Calculated properties

r2SCAN+rVV10 shifted to the HSE06 gap gives C16H13BrFN3O2S [P-1] a refractive index in the long-wavelength limit of 1.88, an ε_inf of 3.53, a RI at 589 nm of 2.03, an optical anisotropy Δn in the long-wavelength limit of 0.643, a Δn at 589 nm of 0.924 and an E_onset (direct absorption, α = 1/μm) of 2.99 eV.

r2SCAN+rVV10 shifted to the HSE06 gap predicts that Na2Li3TlBr6 [C2/m] has a refractive index in the long-wavelength limit of 1.88, an ε_inf of 3.53, a RI at 589 nm of 1.93, an optical anisotropy Δn in the long-wavelength limit of 0.044, a Δn at 589 nm of 0.051 and an Abbe number (νd) of 25.

r2SCAN+U shifted to the HSE06 gap predicts that NiCr2GeO6 [R3] has a refractive index in the long-wavelength limit of 2.12, an ε_inf of 4.47, a RI at 589 nm of 2.17, an optical anisotropy Δn in the long-wavelength limit of 0.008, a Δn at 589 nm of 0.012 and an Abbe number (νd) of 30.

r2SCAN shifted to the HSE06 gap gives Rb3Ca2Cl2F5 [I4/mmm] a refractive index in the long-wavelength limit of 1.52, an ε_inf of 2.30, a RI at 589 nm of 1.53, an optical anisotropy Δn in the long-wavelength limit of 0.007, a Δn at 589 nm of 0.008 and an Abbe number (νd) of 67.

r2SCAN+U shifted to the HSE06 gap gives Y2NiCoO6 [R-3] a refractive index in the long-wavelength limit of 2.71, an ε_inf of 7.37, a RI at 589 nm of 3.85, an optical anisotropy Δn in the long-wavelength limit of 0.052, a Δn at 589 nm of 0.058 and an E_onset (direct absorption, α = 1/μm) of 2.08 eV.

r2SCAN shifted to the HSE06 gap gives Ca2Sn3O8 [C2/m] a refractive index in the long-wavelength limit of 1.82, an ε_inf of 3.32, a RI at 589 nm of 1.85, an optical anisotropy Δn in the long-wavelength limit of 0.043, a Δn at 589 nm of 0.044 and an Abbe number (νd) of 41.

r2SCAN+rVV10 shifted to the HSE06 gap predicts that SrAu2SiS4 [I222] has a refractive index in the long-wavelength limit of 2.49, an ε_inf of 6.22, a RI at 589 nm of 2.66, an optical anisotropy Δn in the long-wavelength limit of 0.141, a Δn at 589 nm of 0.105 and an E_onset (direct absorption, α = 1/μm) of 2.76 eV.

r2SCAN+rVV10 shifted to the HSE06 gap predicts that C28H34N4 [P-1] has a refractive index in the long-wavelength limit of 1.77, an ε_inf of 3.13, a RI at 589 nm of 1.82, an optical anisotropy Δn in the long-wavelength limit of 0.395, a Δn at 589 nm of 0.462 and an Abbe number (νd) of 20.

r2SCAN+rVV10 shifted to the HSE06 gap gives La2AuInSe5 [Cmc21] a refractive index in the long-wavelength limit of 2.99, an ε_inf of 8.95, a RI at 589 nm of 3.55, an optical anisotropy Δn in the long-wavelength limit of 0.046, a Δn at 589 nm of 0.271 and an E_onset (direct absorption, α = 1/μm) of 1.87 eV.

r2SCAN shifted to the HSE06 gap predicts that Ba(BF4)F [Pmn21] has a refractive index in the long-wavelength limit of 1.46, an ε_inf of 2.13, a RI at 589 nm of 1.46, an optical anisotropy Δn in the long-wavelength limit of 0.012, a Δn at 589 nm of 0.012 and an Abbe number (νd) of 110.

r2SCAN shifted to the HSE06 gap with spin–orbit coupling gives Ca2NAt [R-3m] a refractive index in the long-wavelength limit of 2.41, an ε_inf of 5.79, a RI at 589 nm of 2.60, an optical anisotropy Δn in the long-wavelength limit of 0.066, a Δn at 589 nm of 0.092 and an E_onset (direct absorption, α = 1/μm) of 2.68 eV.

r2SCAN shifted to the HSE06 gap predicts that Na2Pt(BO3)2 [R-3] has a refractive index in the long-wavelength limit of 1.97, an ε_inf of 3.87, a RI at 589 nm of 2.03, an optical anisotropy Δn in the long-wavelength limit of 0.198, a Δn at 589 nm of 0.235 and an Abbe number (νd) of 19.

r2SCAN+rVV10 shifted to the HSE06 gap predicts that Rb2PbCl6 [Fm-3m] has a refractive index in the long-wavelength limit of 1.84, an ε_inf of 3.40, a RI at 589 nm of 1.93, an E_onset (direct absorption, α = 1/μm) of 2.71 eV, a computed absorption onset energy minus bandgap of 0.42 eV and an E_onset (direct absorption, α = 10/μm) of 3.34 eV.

r2SCAN shifted to the HSE06 gap predicts that Sr3Ga2O5Cl2 [P212121] has a refractive index in the long-wavelength limit of 1.73, an ε_inf of 3.00, a RI at 589 nm of 1.76, an optical anisotropy Δn in the long-wavelength limit of 0.004, a Δn at 589 nm of 0.004 and an Abbe number (νd) of 45.

r2SCAN shifted to the HSE06 gap predicts that RbAlMo2O8 [P-3m1] has a refractive index in the long-wavelength limit of 1.83, an ε_inf of 3.34, a RI at 589 nm of 1.87, an optical anisotropy Δn in the long-wavelength limit of 0.037, a Δn at 589 nm of 0.038 and an Abbe number (νd) of 30.

r2SCAN+U+rVV10 shifted to the HSE06 gap predicts that CsDyMnBr6 [P312] has a refractive index in the long-wavelength limit of 1.74, an ε_inf of 3.03, a RI at 589 nm of 1.78, an optical anisotropy Δn in the long-wavelength limit of 0.010, a Δn at 589 nm of 0.013 and an Abbe number (νd) of 31.

r2SCAN+rVV10 shifted to the HSE06 gap gives Rb2RuBrCl5 [I4mm] a refractive index in the long-wavelength limit of 2.01, an ε_inf of 4.03, a RI at 589 nm of 1.76, an optical anisotropy Δn in the long-wavelength limit of 0.060, a Δn at 589 nm of 0.657 and an E_onset (direct absorption, α = 1/μm) of 1.78 eV.

r2SCAN shifted to the HSE06 gap predicts that InAsO4 [I41/a] has a refractive index in the long-wavelength limit of 1.96, an ε_inf of 3.83, a RI at 589 nm of 2.00, an optical anisotropy Δn in the long-wavelength limit of 0.033, a Δn at 589 nm of 0.034 and an Abbe number (νd) of 32.

r2SCAN+rVV10 shifted to the HSE06 gap predicts that Rb2SnSbH [P21/m] has a refractive index in the long-wavelength limit of 2.57, an ε_inf of 6.63, a RI at 589 nm of 3.20, an optical anisotropy Δn in the long-wavelength limit of 0.663, a Δn at 589 nm of 1.577 and an E_onset (direct absorption, α = 1/μm) of 1.16 eV.

r2SCAN shifted to the HSE06 gap gives K2Ca2Si2O7 [P-31m] a refractive index in the long-wavelength limit of 1.65, an ε_inf of 2.74, a RI at 589 nm of 1.67, an optical anisotropy Δn in the long-wavelength limit of 0.012, a Δn at 589 nm of 0.012 and an Abbe number (νd) of 65.

r2SCAN+U shifted to the HSE06 gap gives Zn3Fe9(PO4)8 [P-1] a refractive index in the long-wavelength limit of 1.74, an ε_inf of 3.01, a RI at 589 nm of 1.76, an optical anisotropy Δn in the long-wavelength limit of 0.039, a Δn at 589 nm of 0.040 and an Abbe number (νd) of 51.

r2SCAN+rVV10 shifted to the HSE06 gap gives C13H8AgF3N2O3S2 [P-1] a refractive index in the long-wavelength limit of 1.83, an ε_inf of 3.36, a RI at 589 nm of 1.90, an optical anisotropy Δn in the long-wavelength limit of 0.466, a Δn at 589 nm of 0.566 and an Abbe number (νd) of 15.

r2SCAN+rVV10 shifted to the HSE06 gap predicts that Ba4PbSe5 [I4] has a refractive index in the long-wavelength limit of 2.38, an ε_inf of 5.67, a RI at 589 nm of 2.56, an optical anisotropy Δn in the long-wavelength limit of 0.015, a Δn at 589 nm of 0.053 and an Abbe number (νd) of 9.3.

r2SCAN shifted to the HSE06 gap predicts that CsC4O2N2H3S [C2/m] has a refractive index in the long-wavelength limit of 1.78, an ε_inf of 3.18, a RI at 589 nm of 1.84, an optical anisotropy Δn in the long-wavelength limit of 0.366, a Δn at 589 nm of 0.424 and an Abbe number (νd) of 20.